| Compound | Symmetry | System | Functional | Remark | Result |
|---|---|---|---|---|---|
| InRb6P3S14 | C2/c, monoclinic | nitrogen dopant on a sulfur site, on the 8f position with (x, y, z) = (0.13, 0.39, 0.24) | r2SCAN+rVV10 with HSE06 band edges | - | zero-phonon line for electron capture in charge state 0 1.53 eV; reorganization energy for electron capture by the q = 0 defect 0.88 eV; mean energy of the phonons coupled to electron capture by a center of charge 0 60 meV; classical energy barrier to non-radiative electron capture by the defect in charge state 0 0.12 eV; photoluminescence peak energy for radiative recombination of a conduction-band electron with the defect in charge state 0 0.65 eV; emission linewidth at 300 K for electron capture by the 0 charge state 0.60 eV |
| ordered ZnSe0.5S0.5 | R3m, rhombohedral | sulfur interstitial | r2SCAN with HSE06 band edges | - | zero-phonon line for electron capture in charge state +1 2.32 eV; reorganization energy for electron capture by the q = +1 defect 0.36 eV; mean energy of the phonons coupled to electron capture by a center of charge +1 32 meV; lower bound on the Huang–Rhys factor S for electron capture in charge state +1 11.2; photoluminescence peak energy for radiative recombination of a conduction-band electron with the defect in charge state +1 1.96 eV |
| CaAl2Si2-type BaMg2As2 | P-3m1 | interstitial As | r2SCAN+rVV10 with HSE06 band edges | further charges may be stable | ZPL (h⁺ capture at q = 0) 0.91 eV; dFC (hole capture, initial charge state 0) 0.42 eV; mean energy of the phonons coupled to hole capture by a centre of charge 0 21 meV; Huang–Rhys factor S (lower bound, hole capture, q = 0) 19.9; classical hole capture barrier (q = 0) 0.14 eV; luminescence peak if a centre of charge 0 captures a hole radiatively 0.49 eV |
| Ba3S4I2 | C2/c, monoclinic | oxygen dopant on an iodine site | r2SCAN+rVV10 with HSE06 band edges | further charges may be stable | zero-phonon line for electron capture in charge state 0 2.42 eV; reorganization energy for electron capture by the q = 0 defect 0.51 eV; mean energy of the phonons coupled to electron capture by a center of charge 0 34 meV; lower bound on the Huang–Rhys factor S for electron capture in charge state 0 14.9; classical energy barrier to non-radiative electron capture by the defect in charge state 0 1.81 eV; photoluminescence peak energy for radiative recombination of a conduction-band electron with the defect in charge state 0 1.92 eV |
| HfO2 | Pca21 | interstitial Hf | r2SCAN with HSE06 band edges | further charges may be stable | ZPL (h⁺ capture at q = +3) 3.58 eV; mean energy of the phonons coupled to hole capture by a centre of charge +3 65 meV |
| ordered Ga0.75Al0.25P | P-43m, cubic | iron dopant on a gallium site | r2SCAN with HSE06 band edges | - | zero-phonon line for electron capture in charge state 0 1.25 eV; reorganization energy for electron capture by the q = 0 defect 0.11 eV; photoluminescence peak energy for radiative recombination of a conduction-band electron with the defect in charge state 0 1.14 eV; emission linewidth at 300 K for electron capture by the 0 charge state 0.18 eV |
| WLi4O5 | P-1, triclinic | interstitial hydrogen atom | r2SCAN with HSE06 band edges | further charges may be stable | ZPL (h⁺ capture at q = 0) 3.75 eV; dFC (hole capture, initial charge state 0) 1.12 eV; mean energy of the phonons coupled to hole capture by a centre of charge 0 85 meV; Huang–Rhys factor S (lower bound, hole capture, q = 0) 13.2; classical hole capture barrier (q = 0) 1.54 eV; luminescence peak if a centre of charge 0 captures a hole radiatively 2.63 eV |
| Sc2CaO4 | Fd-3m, cubic | oxygen vacancy | r2SCAN with HSE06 band edges | further charges may be stable | ZPL (h⁺ capture at q = +1) 2.95 eV; dFC (hole capture, initial charge state +1) 0.91 eV; mean energy of the phonons coupled to hole capture by a centre of charge +1 59 meV; Huang–Rhys factor S (lower bound, hole capture, q = +1) 15.3; classical hole capture barrier (q = +1) 1.14 eV; luminescence peak if a centre of charge +1 captures a hole radiatively 2.04 eV |
| C3H4BN2Cl3 | P-1 | C vacancy, site 2i at 0.3 0.74 0.8 | r2SCAN+rVV10 with HSE06 band edges | - | ZPL (h⁺ capture at q = -1) 3.51 eV; dFC (hole capture, initial charge state -1) 0.69 eV; luminescence peak if a centre of charge -1 captures a hole radiatively 2.81 eV; PL band width W(300 K) for hole capture by the -1 state 0.73 eV |
| V2BaTeO8 | P21/c, monoclinic | molybdenum dopant on a vanadium site, Wyckoff position 4e at (0.49, 0.16, 0.41) | r2SCAN with HSE06 band edges | - | ZPL (h⁺ capture at q = 0) 2.57 eV; dFC (hole capture, initial charge state 0) 1.11 eV; mean energy of the phonons coupled to hole capture by a centre of charge 0 70 meV; luminescence peak if a centre of charge 0 captures a hole radiatively 1.46 eV; PL band width W(300 K) for hole capture by the 0 state 0.70 eV |
| AlPS4 | P-42c | S on Al's site | r2SCAN+rVV10 with HSE06 band edges | - | zero-phonon line for electron capture in charge state 0 2.22 eV; reorganization energy for electron capture by the q = 0 defect 0.32 eV; mean energy of the phonons coupled to electron capture by a center of charge 0 48 meV; lower bound on the Huang–Rhys factor S for electron capture in charge state 0 6.6; classical energy barrier to non-radiative electron capture by the defect in charge state 0 2.86 eV; photoluminescence peak energy for radiative recombination of a conduction-band electron with the defect in charge state 0 1.90 eV |
| ScCoSm2O6 | P21/c, monoclinic | oxygen interstitial | r2SCAN with HSE06 band edges | further charges may be stable | ZPL (h⁺ capture at q = -2) 3.03 eV; dFC (hole capture, initial charge state -2) 1.04 eV; mean energy of the phonons coupled to hole capture by a centre of charge -2 50 meV; Huang–Rhys factor S (lower bound, hole capture, q = -2) 20.6; classical hole capture barrier (q = -2) 0.95 eV; luminescence peak if a centre of charge -2 captures a hole radiatively 1.99 eV |